Computed values

Compound  Symmetry  Method  Result
Ba3Zn2Si4  C2/m  r2SCAN meta-GGA  unscreened plasma energy of free electrons 1.97 eV; least unscreened plasma energy over polarisations 1.01 eV; lowest plasmon 11.20 eV; sunlight absorbed by an opaque piece 60 %; daylight through a 10 nm film 34 %; width of hyperbolic range 0.00 eV
Ca2Pd3Au3  Pmmm  r2SCAN meta-GGA  unscreened plasma energy of free electrons 4.64 eV; least unscreened plasma energy over polarisations 4.49 eV; plasmonic quality −ε1/ε2 at 633 nm 0.35; sunlight absorbed by an opaque piece 41 %; daylight through a 10 nm film 31 %; width of hyperbolic range 0.00 eV
Zr5AgIn4  P4/mmm  r2SCAN meta-GGA  unscreened plasma energy of free electrons 3.95 eV; least unscreened plasma energy over polarisations 2.45 eV; lowest plasmon 13.95 eV; sunlight absorbed by an opaque piece 45 %; daylight through a 10 nm film 29 %; width of hyperbolic range 0.00 eV
Ca2Pt7GaSi3  I-4m2  r2SCAN meta-GGA  unscreened plasma energy of free electrons 3.28 eV; least unscreened plasma energy over polarisations 1.66 eV; lowest plasmon 14.92 eV; plasmonic quality −ε1/ε2 at 633 nm 0.06; sunlight absorbed by an opaque piece 42 %; daylight through a 10 nm film 20 %